DFT results

r2SCAN+U run on Ca5V3O12(OH) (space group P63) finished: unit cell volume (44 atoms) = 580.4 Å³
r2SCAN run on Th2Zn17 (space group R-3m) finished: unit cell volume (hexagonal axes, 57 atoms) = 909.1 Å³, volume per atom = 15.95 Å³
r2SCAN+D3(BJ) run on HfSnS3Se (space group P3m1) finished: unit cell volume (Z = 1) = 140.5 Å³
vdW-DF3-opt1 run on CaZn3Al4 (space group P4/mmm) finished: unit cell volume = 145.7 Å³, number of atoms in the cell = 8